| crystal | space group | functional | remark | result |
|---|---|---|---|---|
| GdMgNi3B | P6/mmm | r2SCAN+rVV10 | - | unit cell volume 163.0 Å³; number of atoms in the cell 12; volume per atom 13.58 Å³ |
| Na2CdSnS4 | Pmn2_1 | HSE06 | - | unit cell volume (Z = 2) 434.6 Å³; volume per atom 27.16 Å³ |
| Sn2BiSb4 | R-3m | r²SCAN | - | unit cell volume (hexagonal axes, 21 atoms) 625.8 Å³ |
| Na2AgAsS4 | I-4 | PBEsol | - | unit cell volume 362.4 Å³; number of formula units Z 2 |
| Cu2BeSiTe4 | I-4 | r2SCAN+rVV10 | - | unit cell volume 395.0 Å³; number of atoms in the cell 16 |
| cubic rubidium cadmium chloride | Pm-3m | vdW-DF-C09 | - | unit cell volume 139.5 Å³; number of formula units Z 1 |
| VW2AlC2 | P6_3/mmc | r²SCAN | - | unit cell volume 141.6 Å³; number of formula units Z 2 |
| In3GaSbAs3 | Amm2 | PBEsol | - | unit cell volume 452.4 Å³; number of formula units Z 2 |
| alpha-SnO | P4/nmm | vdW-DF | doubtful: it relaxed to a cell whose proportions differ from the given one's by over 8% | unit cell volume 85.17 Å³; number of formula units Z 2 |
| ScInF6 | P2/c | r2SCAN+rVV10 | - | unit cell volume 223.2 Å³; number of atoms in the cell 16 |
| aluminum antimonide (AlSb) | - | PBE+D3(BJ) | - | unit cell volume 235.7 Å³; number of formula units Z 4 |
| ZrNb5 | C2/m | r²SCAN | - | unit cell volume (Z = 2) 225.0 Å³ |